CsAgNpS$_3$ [Cmcm, #63] was studied in r²SCAN+rVV10, where its magnetic moment per formula unit equals 3.0 μB. CuAl2-type dimolybdenum boride was studied in r²SCAN+rVV10, where its magnetic moment per formula unit equals 0.00 μB. U$_3$P$_3$S [Cc, #9] was studied in r2SCAN, where its magnetic moment per formula unit equals 7.0 μB. Within r2SCAN, Tb2ScNi2 [C2/m] (remark: 4f moments left out) is found to have a magnetic moment per formula unit of 0.00 μB. Within rev-vdW-DF2, Co$_2$Al$_2$SiGe [Imma, #74] (remark: another spin order may be lower) is found to have a magnetic moment per formula unit of 0.78 μB. monoclinic strontium cobalt tungstate was studied in r²SCAN+U, where its magnetic moment per formula unit equals 0.00 μB. Within rSCAN, CoPt$_2$Cu [R3m, #160] (remark: another spin order may be lower) is found to have a magnetic moment per formula unit of 2.24 μB. Ca$_2$CuO$_2$Cl$_2$ (calcium copper oxychloride) [I4/mmm, #139] was studied in r²SCAN+rVV10, where its magnetic moment per formula unit equals 0.00 μB. Within r2SCAN, K3SrSi8 [P-3m1] is found to have a magnetic moment per formula unit of 0.00 μB. C4H6O5N6 [P21] was studied in r²SCAN+rVV10, where its magnetic moment per formula unit equals 0.00 μB. V$_2$O$_3$ (vanadium sesquioxide) [Ibca, #73] was studied in r²SCAN+U, where its magnetic moment per formula unit equals 0.00 μB. Within r²SCAN+U, Sr$_3$MnO$_5$ [P4cc, #103] (remark: the magnetic order is undecided) is found to have a magnetic moment per formula unit of 3.00 μB. Within TPSS, CoAg$_2$Cu [R3m, #160] (remark: another spin order may be lower) is found to have a magnetic moment per formula unit of 1.76 μB. U$_2$N$_2$ICl [P4mm, #99] was studied in r²SCAN+rVV10 (remark: the magnetic order is undecided), where its magnetic moment per formula unit equals 4.00 μB. Within r²SCAN+SOC, FeNi$_5$P [P4/mmm, #123] (remark: other calculations of this phase find no net moment) is found to have a magnetic moment per formula unit of 5.03 μB. TaAs (tantalum arsenide) [I4$_1$md, #109] was studied in r2SCAN, where its magnetic moment per formula unit equals 0.00 μB. Tl4TiO4 [I41/a] was studied in r²SCAN+rVV10, where its magnetic moment per formula unit equals 0.00 μB. Within r²SCAN+rVV10, SrNiO$_2$ [Cmcm, #63] is found to have a magnetic moment per formula unit of 0.00 μB. RbSr$_2$BiO$_5$ [Immm, #71] was studied in r2SCAN, where its magnetic moment per formula unit equals 0.00 μB. Within r2SCAN, gadolinium scandium aluminum garnet (Gd$_3$Sc$_2$Al$_3$O$_{12}$) (remark: the magnetic order is undecided) is found to have a magnetic moment per formula unit of 0.00 μB. BiCdO$_2$Br [Cmcm, #63] was studied in vdW-DF3-opt2, where its magnetic moment per formula unit equals 0.00 μB. Ba$_2$ZrF$_8$ [Pnma, #62] was studied in r2SCAN, where its magnetic moment per formula unit equals 0.00 μB. TaIrCoNi [Pmmm, #47] was studied in PBE, where its magnetic moment per formula unit equals 0.57 μB. Within r2SCAN, CsOH (cesium hydroxide) [R3m, #160] is found to have a magnetic moment per formula unit of 0.00 μB.